| crystal | space group | functional | r2SCAN electron-phonon coupling strength |
|---|---|---|---|
| HfOZr3 | C2/m, monoclinic | linear response in r2SCAN | 0.35 |